r2SCAN predicts that Cs2K2Cd4AsP3 [Cm] (at 2 GPa) has a lowest optical phonon at the zone centre (negative if imaginary) of 43.61 cm⁻¹.